formula & space group & system & theory & remark & result \\
\hline
GaBP2 & P3m1 & neutral B-on-Ga antisite (site 1 of 2), 32-atom cell, from the pure elements & HSE & doubtful: it includes the strain energy of another functional's geometry & formation energy 0.04 eV \\
Ca4Pt4AlCd & Pmmm & 1 + 1 superlattice & GGA-PBEsol & - & enthalpy of formation -0.85 eV/atom \\